Calculated properties

With DFT (PBE), we obtain for rocksalt titanium nitride a unit cell volume (8 atoms) of 76.61 Å³.
Calculations on Li$_{2}$MgO$_{7}$Sb$_{2}$ in I4/mmm, no. 139 with DFT (PBE) yield a unit cell volume (Z = 2) of 284.0 Å³ and a volume per atom of 11.83 Å³.
Calculations on B$_{2}$Ga$_{2}$InP$_{5}$ in R3m, no. 160 with PET-OMAD-S (machine-learned potential) yield a unit cell volume (hexagonal axes, Z = 3) of 520.5 Å³.
With PET-OMAD-S+D3(BJ) (machine-learned potential), we obtain for BeCd4Se4S in I-4 a conventional cell volume (Z = 2) of 478.9 Å³ and a volume per atom of 23.94 Å³.
Calculations on InHClF in Pmmm with DFT (PBEsol) yield a unit-cell volume of 80.59 Å³ and a number of formula units Z of 1.
With DFT (PBEsol), we obtain for Li2TlI3 in P-4m2 a unit cell volume (6 atoms) of 197.1 Å³ and a volume per atom of 32.85 Å³.
Calculations on AlNiYb in P$\bar{6}$2m, no. 189 with SevenNet-0 (machine-learned potential) yield a cell volume V (9 atoms) of 161.4 Å³ and a volume per atom of 17.93 Å³.
With r²SCAN+SOC, we obtain for GaGeTi$_{10}$Zn$_{8}$ in I4/mmm, no. 139 a unit cell volume of 608.6 Å³, a number of atoms in the cell of 40 and a volume per atom of 15.21 Å³.
With LAK, we obtain for BaCuSF in P4/nmm a cell volume V (Z = 2) of 157.4 Å³.
With HSE06+D3, we obtain for C6Cl6 in P21/c a volume of the unit cell of 482.5 Å³ and a number of atoms in the cell of 24.
With r²SCAN+rVV10, we obtain for Fr$_{2}$P$_{2}$Sn in Ibam, no. 72 a conventional cell volume (20 atoms) of 761.4 Å³ and a volume per atom of 38.07 Å³.
With vdW-DF2, we obtain for C$_{2}$Cr$_{2}$N$_{3}$Ti$_{3}$ in I4mm, no. 107 (remark: doubtful) a unit cell volume of 200.1 Å³ and a number of atoms in the cell of 20.
Calculations on Al$_{3}$BaPd$_{2}$ in P6/mmm, no. 191 with r²SCAN+rVV10 yield a conventional cell volume of 119.1 Å³ and a number of atoms in the cell of 6.
Calculations on lithium fluoride in Fm$\bar{3}$m, no. 225 with PET-MAD-S 1.6 (machine-learned potential) yield a cell volume (Z = 4) of 64.26 Å³ and a volume per atom of 8.032 Å³.
Calculations on CaCl$_{4}$InTl in Cm, no. 8 with optPBE-vdW yield a unit-cell volume of 423.4 Å³ and a number of formula units Z of 2.
With r²SCAN+U+rVV10, we obtain for Ca$_{2}$FeO$_{6}$Ta in R3, no. 146 a volume of the conventional unit cell (hexagonal axes) of 353.1 Å³ and a number of formula units Z of 3.
Calculations on Hf₃ReS₈ in P6̄m2 with PBE+D3(BJ) yield a unit-cell volume (Z = 1) of 244.4 Å³ and a volume per atom of 20.36 Å³.
Calculations on AlLaO in P4/nmm, no. 129 with DFT (PBEsol) yield a unit-cell volume (Z = 2) of 131.1 Å³.
With r²SCAN+rVV10, we obtain for As$_{4}$PdSe$_{8}$Tl$_{2}$ in C2/c, no. 15 a cell volume (60 atoms) of 1625 Å³ and a volume per atom of 27.09 Å³.
With hybrid DFT (HSE06), we obtain for HfSi$_{2}$Ta$_{2}$Zr in I4mm, no. 107 a cell volume V of 214.9 Å³ and a number of formula units Z of 2.
With hybrid DFT (HSE06), we obtain for SnY$_{2}$ in P4/nmm, no. 129 a unit cell volume of 175.1 Å³ and a number of formula units Z of 2.
With r²SCAN+rVV10, we obtain for C$_{10}$H$_{11}$BrO in P2$_{1}$, no. 4 a cell volume V of 433.8 Å³ and a number of atoms in the cell of 46.
Calculations on CaRu$_{3}$Ta$_{2}$ in P4/mmm, no. 123 with DFT (r2SCAN) yield a unit-cell volume of 103.0 Å³, a number of formula units Z of 1 and a volume per atom of 17.16 Å³.
Calculations on Cd$_{3}$SSe$_{3}$Zn in Pm, no. 6 with DFT-LDA yield a unit-cell volume of 201.2 Å³ and a number of formula units Z of 1.